Formula, Symmetry, Case, Theory, Calculated bandgap [eV], observed
orthorhombic AlCo2Ti, No. 44, -, HSE06, 0.00, -
monoclinic Cl4KSb, No. 13, -, DD-r2SCANH with spin-orbit coupling, 5.15, -
monoclinic Cl6MgMnRb, No. 5, -, HSE06, 1.85, -
inverse spinel copper cobaltite, No. 74, -, HSE06, 0.93, "CuCo2O4 (spinel, Fd-3m): optical gap = 1.38 eV (powder, direct transition, 32 nm crystallites, diffuse reflectance)"
tetragonal ordered CuIn0.5Ga0.5, No. 123, in the Ir2InGa lattice, r²SCAN, 0.00, -
rhombohedral BaFSi, No. 166, -, HSE06, 0.39, -
FeTi2Ge2, P4/mbm, -, r²SCAN, 0.00, -
trigonal AuF9Li2Rb3, No. 164, -, HSE06, 2.05, -
tetragonal GeO4Ti, No. 113, -, HSE06, 3.27, -
BaPbOTe, Pnma, -, HSE06, 1.99, -
triclinic Br5LiO4W2, No. 2, -, G0W0 with spin-orbit coupling, 2.19, -
chalcopyrite ZnGeAs2, I-42d, -, LAK, 1.00, "band gap = 1.15 eV (chalcopyrite, 300 K)"